Computed values

Cu1 Ir2 Ta1 (#123)
functional: SCAN
cell volume (4 atoms): 55.74 Å³

TaGe2 (I4/mmm)
functional: LDA
cell volume (Z = 2): 93.21 Å³

Pt1 Si1 Zr1 (#216)
functional: r²SCAN
cell volume: 227.8 Å³
number of formula units Z: 4

Mg3Rh2Sb4 (P-3m1)
functional: r2SCAN+rVV10
cell volume: 194.6 Å³
number of atoms in the cell: 9

PtIrO4 (I41md)
functional: r²SCAN
cell volume: 258.2 Å³
number of atoms in the cell: 24
volume per atom: 10.76 Å³

Co3 O6 Rb1 (#12)
functional: PET-OMat-S (machine-learned potential)
cell volume: 288.2 Å³
number of atoms in the cell: 20

Sr2NiCmO6 (#225)
functional: r2SCAN+U
cell volume (40 atoms): 525.6 Å³

Ta6PdBi (Cmcm)
functional: GGA-PBEsol
cell volume (32 atoms): 615.0 Å³
volume per atom: 19.22 Å³

Al1 F6 Y1 (#225)
functional: PET-MAD-S 1.6+D3(BJ) (machine-learned potential)
cell volume (32 atoms): 503.1 Å³

Hf1 Te6 Ti2 (#163)
functional: r2SCAN+D3(BJ)
cell volume (Z = 2): 508.2 Å³

Cu7 W6 (#166)
functional: SevenNet-0 (machine-learned potential)
cell volume (hexagonal axes): 516.5 Å³
number of atoms in the cell: 39

PbMg5Se6 (C2/m)
functional: MACE-MPA-0 (machine-learned potential)
cell volume (24 atoms): 539.9 Å³